compound	symmetry	case	method	remark	result	experiment
GeIn2MgO6	R3	neutral Mg antisite on the In site (site 1 of 2), cell size N_atoms = 40	DFT-PBEsol	doubtful: the moment doesn't fit the electron count, so bands are partly filled on this k-mesh	total magnetization of the cell 0.836 Bohr magnetons; largest local spin magnetic moment μ_spin 0.075 Bohr magnetons	-
Ge5Rh9Y4	R-3m	-	DFT (r2SCAN)	-	Drude plasma energy ħΩ_p 3.37 eV; rms Fermi velocity ⟨v_F²⟩^(1/2) 3.99 ×10⁵ m/s; ρ0λ product 19.7 ×10⁻¹⁶ Ω m²; ωp,min 2.21 eV; maximum plasma frequency 4.92 eV; ρλ along the most favorable axis 10.8 ×10⁻¹⁶ Ω m²	-
C5H3CuIN3S	P21/c	-	r2SCAN+rVV10	-	average Bader volume of Cu 13.6 Å3; average Bader volume of C 9.9 Å3; average Bader volume of N 16.3 Å3; average Bader volume of H 7.1 Å3; average Bader volume of S 25.5 Å3; average Bader volume of I 45.6 Å3	-
Hg0.0625Cd0.5Mg0.4375S0.125Se0.75Te0.125/In0.0625Ga0.9375As0.6875Sb0.3125 heterojunction grown on GaAs0.375Sb0.625(110)	-	-	HSE06 + spin-orbit coupling	this method failed a lab check: barrier for electrons	ΔEc (In0.0625Ga0.9375As0.6875Sb0.3125 relative to Hg0.0625Cd0.5Mg0.4375S0.125Se0.75Te0.125) -0.187 eV	-
triuranium octaoxide (U3O8)	Cmcm	-	DFT-PBEsol	-	enthalpy of formation -3.14 eV/atom	U3O8 (Amm2): formation enthalpy = -854.4 kcal/mol (298 K, combustion calorimetry)
B14CaMg	Imma	-	DFT (r2SCAN)	-	E(VB) − E(VB−1) 0.11 eV	-
C4H4N2	P21/c	-	r2SCAN+rVV10	-	elastic constant C44 1.2 GPa; elastic constant C55 5.4 GPa; elastic constant C66 3.0 GPa; elastic constant C15 -4.1 GPa; elastic constant C25 -0.2 GPa; elastic constant C35 -0.1 GPa	-
diamond-cubic Ge	Fd-3m	interstitial H next to interstitial H	hybrid DFT (HSE06)	shallow levels aren't counted	only thermodynamically stable charge state 0 e	-